Simulation summary

DFT (r2SCAN) gives La₃Ni₃Al₂ intermetallic (No. 62) a mean Bader basin volume (La) of 24.9 Å³, a mean Bader basin volume (Ni) of 24.7 Å³ and a mean Bader basin volume (Al) of 12.7 Å³.
DFT (r2SCAN) gives CrRu3 (Imm2) a resistivity times mean free path along worst axis of 15.5 ×10⁻¹⁶ Ω m².
r2SCAN+rVV10 gives Hg2SiF6 (P-1) an energy above hull of 0.0 meV/atom, a cohesive energy of 3.83 eV/atom, a density of 7.02 g/cm³ and a formation energy with spin-orbit coupling of -2.528 eV/atom.
MS2 gives BaLuCu2Ge2 (P-3m1) a density of states within about 0.2 eV of the Fermi level of 0.425 states/eV per atom.
r2SCAN+rVV10 predicts that potassium platinum rhodium selenide (K₂PtRh₂Se₆) (No. 12) has an energy above hull of 9 meV/atom, a cohesive energy of 4.03 eV/atom, a density of 5.88 g/cm³ and a formation energy with spin-orbit coupling of -0.765 eV/atom.
r2SCAN+U predicts that MgMn₂O₄ (magnesium manganese(III) oxide) (No. 8) has an elastic constant (C44) of 57.0 GPa, an elastic constant (C55) of 57.3 GPa, an elastic constant (C66) of 75.7 GPa, an elastic constant (C15) of -17.0 GPa, an elastic constant (C25) of 29.8 GPa and an elastic constant (C35) of 4.9 GPa.
r2SCAN+rVV10 gives the (112̄) facet of MnPS₃ (manganese thiophosphate) (No. 12) (S (out of PS) termination above S, Mn, P (out of PS) and S) an outer atoms move out from slab middle (S) of -0.02 Å.
DFT (r2SCAN) gives sodium indium aluminum fluoride (NaIn₂AlF₆) (No. 225) a computed least direct gap of 3.55 eV.
r2SCAN+rVV10 gives CdCN₂(011̄2)/PdSe(110) a work of separation of 0.31 J/m² and a shortest distance across of 2.73 Å.
DFT (r2SCAN) predicts that SrAg₂Zn₉ intermetallic (No. 166) has an elastic constant (C11) of 133 GPa, an elastic constant (C12) of 59.1 GPa, an elastic constant (C13) of 44.0 GPa, an elastic constant (C33) of 158 GPa, an elastic constant (C44) of 30.7 GPa and an elastic constant (C14) of 2.9 GPa.
r2SCAN+rVV10 gives Ba₂GeTe₅ (No. 62) a states at the Fermi level per eV per atom of its element (Ba 5d) of 0.046, a states at the Fermi level per eV per atom of its element (Ge 4s) of 0.21, a states at the Fermi level per eV per atom of its element (Ge 4p) of 0.043, a states at the Fermi level per eV per atom of its element (Te 5s) of 0.004 and a states at the Fermi level per eV per atom of its element (Te 5p) of 0.13.
GAM gives AuCu₄Ag₂In₂ intermetallic (No. 12) an energy of formation of -0.02 eV/atom.